monoclinic Fe-Ni-Pt compound FeNiPt in Cc; DFT-r2SCAN; energy above hull (E<sub>hull</sub>) 81 meV/atom; cohesive energy 5.19 eV per atom; electronic density of states at the Fermi level N(E<sub>F</sub>) 0.68 per eV per atom; band value of the electronic specific heat coefficient 4.80 mJ/(mol K²); volumetric mass density 13.35 g/cc; spin-orbit-corrected formation energy per atom -0.187 eV per atom
monoclinic Nb-Pt compound Nb<sub>4</sub>Pt in C2/m; DFT-r2SCAN; energy above hull (E<sub>hull</sub>) 127 meV/atom; cohesive energy 6.54 eV per atom; electronic density of states at the Fermi level N(E<sub>F</sub>) 0.76 per eV per atom; band value of the electronic specific heat coefficient 9.00 mJ/(mol K²); volumetric mass density 10.92 g/cc; spin-orbit-corrected formation energy per atom -0.261 eV per atom
Ti3CrSi4 in R-3m; PBEsol+DMFT; Sommerfeld coefficient 14.200 mJ/(mol K²)
orthorhombic Nb-Mo-Co-Al compound NbMoCo<sub>3</sub>Al<sub>3</sub> in Pmm2; PBEsol+DMFT; Sommerfeld coefficient 50.912 mJ/(mol K²)
orthorhombic Ho-Pd-Ga compound HoPdGa<sub>2</sub> in Cmcm; DFT-r2SCAN; energy above hull (E<sub>hull</sub>) 0.0 meV/atom; electronic density of states at the Fermi level N(E<sub>F</sub>) 0.37 per eV per atom; band value of the electronic specific heat coefficient 3.52 mJ/(mol K²); volumetric mass density 9.45 g/cc
monoclinic Ba<sub>2</sub>CoO<sub>6</sub>H<sub>6</sub> in P2<sub>1</sub>/c; r2SCAN+U; heat capacity C<sub>v</sub> at 50 K 51 J/(mol K); heat capacity C<sub>v</sub> at 100 K 118 J/(mol K); heat capacity C<sub>v</sub> at 200 K 198 J/(mol K); heat capacity C<sub>v</sub> at 298 K 242 J/(mol K); heat capacity C<sub>v</sub> at 600 K 297 J/(mol K); heat capacity C<sub>v</sub> at 1000 K 321 J/(mol K)
Zr2C in P42/mnm; DFT-r2SCAN; energy above hull (E<sub>hull</sub>) 70 meV/atom; cohesive energy 7.00 eV per atom; electronic density of states at the Fermi level N(E<sub>F</sub>) 0.65 per eV per atom; band value of the electronic specific heat coefficient 4.59 mJ/(mol K²); volumetric mass density 6.26 g/cc
monoclinic V-Hg compound VHg in P2<sub>1</sub>/m; PBEsol+DMFT; Sommerfeld coefficient 7.694 mJ/(mol K²)